1. AuMg3Zn2 [Amm2]: DFT-r2SCAN a 4.672 Å, cell length b 8.657 Å, lattice parameter c 5.111 Å, D_calc 6.437 g/cm³, average nearest-neighbor distance ⟨d_NN⟩ 2.783 Å, mean interatomic distance between gold and its 12 nearest neighbouring atoms 2.876 Å
2. ordered SrZr0.5Ti0.5O3 [P4/mmm]: DFT-PBEsol average volume per atom 13.0 Å^3/atom
3. P63/mmc Ti(0001) on P-3m1 SrZn2As2(0001), fit 2: r2SCAN+rVV10 (remark: this method failed a lab check: work of separation) interfacial work of separation 2.56 J m⁻²
4. silver metatitanate [C2/c]: r2SCAN + spin-orbit coupling undoped Seebeck coefficient at 900 K in the density-of-states scattering model -924 uV/K
5. NaNi2AtO6 [R3]: r2SCAN+U net spin moment 0.00 μB/atom
6. HfZr3Sn2N2 [P3m1]: DFT-r2SCAN Re(ε) at 633 nm 2.9, optical dielectric constant (imaginary part, 633 nm) 18
7. ScIr on top of InAlAs2 (110): DFT-r2SCAN interfacial energy 0.50 J m⁻²
8. InZr2Se4 [P2/m]: r2SCAN+rVV10 calculated bandgap 0.00 eV
9. ordered Nb0.25Ta0.75 [Immm], pressure: 8 GPa: PET-OMAD-S (machine-learned potential) lowest Γ-point phonon frequency excluding acoustic modes (imaginary reported as negative) 88.64 cm^-1
10. (NH4)2Be2NiF8·6H2O [P21/c]: r2SCAN+U+rVV10 magnetic polarization J 0.072 T
11. cubic CsF (100) on cubic Si (100): r2SCAN+rVV10 closest atomic contact across the interface 1.70 Å, potential step due to the interface dipole -2.32 eV
12. Ca2LaPaSe6 [R3]: r2SCAN+rVV10 enthalpy of formation -1.97 eV per atom
13. Rb6AlSb3 [P21/m]: r2SCAN+rVV10 square root of the per-axis mean-square displacement (MSD) of Rb at 0 K 0.059 Å, square root of the per-axis mean-square displacement (MSD) of Al at 0 K 0.058 Å, square root of the per-axis mean-square displacement (MSD) of Sb at 0 K 0.048 Å
14. interface between Rh (111) and MoO2 (−101) (tugarinovite structure): r2SCAN+rVV10 (remark: this method failed its lab check) interfacial work of separation 1.92 J m⁻², interfacial work of adhesion (bounded above by 2γ of the metal) 1.92 J m⁻², contact angle (CA) 106 °
15. ScMgIn [P-62m]: DFT-r2SCAN density of states at the Fermi level 0.17 per eV per atom
16. Cu2InVSe4 [Ama2]: DFT-r2SCAN absolute value of the nuclear quadrupole coupling constant of vanadium 1.45 MHz, highest NQR transition frequency for V 0.285 MHz